DFT results

spinel Ni2MgO4
functional: MACE-MPA-0 (machine-learned potential)
unit cell volume (Z = 8): 580.5 Å³